First-principles data

compound & symmetry & case & functional & remark & result \\
\hline
F$_{2}$O$_{6}$RhS$_{2}$ & #2 & - & r2SCAN+rVV10 & - & E_above_hull 46 meV per atom; E$_{coh}$ 4.17 eV per atom; density 3.43 g/cc \\
BiCuO$_{2}$ & #12 & (0 1 0) face, 5.4 Å thin film & r2SCAN & - & surface ionization potential 4.45 eV \\
As$_{2}$SeSiY$_{4}$ & #119 & - & HSE06 & - & theoretical E$_{g}$ 0.00 eV \\
Ti3ZnO & Cmcm & - & r2SCAN & - & Drude plasma energy 3.4 eV; square root of the mean-square Fermi velocity 0.31 ×10⁶ m/s; N_↑(E$_{F}$) + N_↓(E$_{F}$) 0.60 per eV per atom; electron-phonon coupling strength 0.41; transport electron-phonon coupling constant 0.47; phonon energy at which the cumulative transport electron-phonon coupling reaches half its total 26 meV \\
sphalerite (SZn) & - & defect pair of sodium on the zinc site and a sulfur vacancy ($\mathrm{Na_{Zn}}$–$\mathrm{V_{S}}$) & HSE06 & - & (-1/+1) thermodynamic transition level above the valence band edge 1.91 eV; (-1/+1) thermodynamic transition level below the conduction band edge 1.47 eV \\
Ca$_{4}$O$_{19}$Ta$_{6}$ & #197 & - & r2SCAN & signs depend on the cell's orientation & piezoelectric modulus d$_{14}$ -55.3 pC/N \\
Ba$_{4}$Mn$_{3}$O$_{12}$Zr & #166 & - & r2SCAN+U & - & E_above_hull 0.0 meV per atom; density 6.18 g/cc \\
ordered Hf$_{0.5}$Zr$_{0.5}$O$_{2}$ & #7 & defect pair of fluorine on the oxygen site and a zirconium vacancy ($\mathrm{F_{O}}$–$\mathrm{V_{Zr}}$), chemically ordered alloy & HSE06 & F_O–v_Zr can rearrange into a lower defect & metastable (-2/-1) thermodynamic transition level above the valence band edge 1.97 eV; metastable (-2/-1) thermodynamic transition level below the conduction band edge 3.61 eV; metastable (-3/-2) thermodynamic transition level above the valence band edge 1.43 eV; metastable (-3/-2) thermodynamic transition level below the conduction band edge 4.15 eV \\
GeNb$_{2}$O$_{6}$ & #9 & - & r2SCAN & - & root-mean-square displacement of Ge along one axis at 0 K 0.042 Å; root-mean-square displacement of Nb along one axis at 0 K 0.033 Å; root-mean-square displacement of O along one axis at 0 K 0.057 Å \\
CuH$_{2}$O$_{5}$Se & #2 & neutral fluorine interstitial ($\mathrm{F_{i}}$), supercell of 36 atoms & PBEsol & - & max. displacement of host atoms 0.973 Å \\
AgAmCl$_{6}$Fr$_{2}$ & #225 & - & r2SCAN+rVV10 & - & E_above_hull 0.0 meV per atom; density 5.35 g/cc; SOC-corrected formation energy -2.074 eV per atom \\
NTaTi$_{3}$ & #221 & - & r2SCAN & - & formation enthalpy -0.80 eV per atom \\
Dy$_{5}$Ho$_{3}$N$_{8}$ & #166 & - & r2SCAN & - & closest Ho–N contact distance 2.43 Å; closest Dy–N contact distance 2.44 Å \\
AlO$_{3}$Ti & #148 & +1.5% equibiaxial strain in (0001) & r2SCAN & - & cell parameter a 4.971 Å; unit-cell parameter c 13.62 Å; density 4.199 g/cc; ⟨d$_{NN}$⟩ 1.900 Å; shortest center-to-vertex distance in the Al coordination polyhedron 1.868 Å; maximum first-shell Al–neighbour separation r$_{max}$ 1.992 Å \\
Br$_{4}$Cs$_{2}$InK & #10 & pressurized to 4.5 GPa & PBEsol & - & lowest q = 0 optical phonon frequency ν$_{opt}$ (minus sign if imaginary) -26.79 cm^-1; direction-averaged optical dielectric constant 3.799; directionally averaged long-wavelength refractive index 1.949 \\
In$_{3}$PTe$_{3}$ & #160 & (01$\bar{1}$2) face & r2SCAN+rVV10 & may be polar & specific surface energy 0.56 J/m² \\